First-principles data

Calculations on the (0001) facet of Cu3Ni2Pt (R-3m) (film thickness 12.5 Å) with PBEsol+DMFT yield a linear specific heat coefficient γ of 32.868 mJ/(mol K²).
With PBEsol+DMFT, we obtain for Nb2Ta3Zn (P4/mmm) a linear specific heat coefficient γ of 14.796 mJ/(mol K²).